Crystal	Symmetry	Method	Result
orthorhombic YZrPt2 intermetallic	Amm2, No. 38	r2SCAN	total magnetic moment per atom 0.00 μB per atom
rhombohedral AsP3	R3m, No. 160	r2SCAN+D3(BJ)	average volume per atom 19.6 Å3/atom
tetragonal CrNi2Rh intermetallic	P4/mmm, No. 123	r2SCAN + SOC	m_orb(Ni) for M ∥ c 0.045 Bohr magnetons; nickel orbital moment m_orb for S ∥ a 0.041 Bohr magnetons
tetragonal Fe10ZnAl5 intermetallic	I422, No. 97	r2SCAN	DOS at the Fermi level 0.33 per eV per atom